| Compound | Symmetry | Method | Remark | Result |
|---|---|---|---|---|
| Pt₆CoMn | P4/mmm, no. 123 | r2SCAN | - | magnetic moment 0.00 μB/formula unit |
| Al₂InBeSiN₅ | Cc, no. 9 | HSE06 | - | magnetic moment per formula unit 0.00 μB |
| SnPO₄F | Pnma, no. 62 | r2SCAN+rVV10 | - | net moment 0.00 μB/formula unit |
| NdTa2O6F | Imma | r2SCAN | 4f moments left out | net magnetic moment per formula unit 0.00 μB |
| Ni₅SrGe₃ | Cmcm, no. 63 | r2SCAN | - | total magnetic moment 0.00 μB per formula unit |
| Sn₄In₃Sc₃ | Amm2, no. 38 | r2SCAN | - | net moment 0.00 μB per formula unit |
| InPd₅S | P4/mmm, no. 123 | r2SCAN | - | net magnetic moment 0.00 μB/formula unit |
| CaCoTc2O6 | R3 | r2SCAN+U | - | net magnetic moment 3.0 μB per formula unit |
| AuFe | P4/nmm, no. 129 | r2SCAN | - | magnetic moment per formula unit 2.99 μB |
| GaY₅Te₄ | C2/c, no. 15 | r2SCAN+rVV10 | - | magnetic moment 0.00 μB per formula unit |
| WV₂Ta₃C | Fd3̄m, no. 227 | PBEsol | - | net moment 0.00 μB/formula unit |
| ZrMnGeN₃ | P1, no. 1 | r2SCAN | - | magnetic moment 0.58 μB per formula unit |
| CuZr2N3 | P21/m | r2SCAN | - | net moment 0.00 μB per formula unit |
| Al₂Ac | P6₃/mmc, no. 194 | r2SCAN | - | total magnetic moment per formula unit 0.00 μB |
| MgVO3 | P-1 | PBE | - | total magnetic moment per formula unit 1.0 μB |
| RhPb₂CsO₆ | P3̄1m, no. 162 | r2SCAN+rVV10 | - | total spin moment 0.00 μB/formula unit |
| Li4MoFe3P4 | Amm2 | LDA | another spin order may be lower | total spin moment per formula unit 2.31 μB |
| GaPt₄Pd₄ | I4/mmm, no. 139 | r2SCAN | - | net magnetic moment 0.00 μB per formula unit |
| Y₅TeS₅ | C2/m, no. 12 | r2SCAN | - | magnetic moment 0.00 μB/formula unit |
| BHS | R3m, no. 160 | r2SCAN+rVV10 | - | total spin moment per formula unit 0.00 μB |
| zinc-blende SnC | F-43m | r2SCAN+rVV10 | - | total spin moment per formula unit 0.00 μB |
| VWS₃Te | P3m1, no. 156 | PBEsol | another spin order may be lower | magnetic moment per formula unit 0.68 μB |
| MnCu5 | Cmmm | LDA | - | net magnetic moment 3.76 μB/formula unit |
| CoFe₃Ta₂ | P6₃/mmc, no. 194 | r2SCAN | - | total magnetic moment per formula unit 6.21 μB |